| Compound | Space group | Theory | Result |
|---|---|---|---|
| C₁₆H₁₅NO₃ | P1̄ | r²SCAN+rVV10 | N 2p electron count per atom (filled states) 3.5; occupied N 2p band center relative to the valence band maximum -3.90 eV |
| AuInGa₃ | P2₁/m | r2SCAN | Ga 4s electron count per atom (filled states) 1.3; centre of gravity of the occupied Ga 4s states with respect to the Fermi energy -5.92 eV; Ga 4p electron count per atom (filled states) 2.0; centre of gravity of the occupied Ga 4p states with respect to the Fermi energy -3.93 eV |
| C3H6MnN4O4 | Pca21 | r²SCAN+rVV10 | N 2p electron count per atom (filled states) 3.1; occupied N 2p band center relative to the valence band maximum -5.14 eV; H 1s electron count per atom (filled states) 0.5; occupied H 1s band center relative to the valence band maximum -7.70 eV |
| Ba₅Si₂As | I4/mcm | r2SCAN | As 4p electron count per atom (filled states) 4.9; centre of gravity of the occupied As 4p states with respect to the Fermi energy -2.16 eV |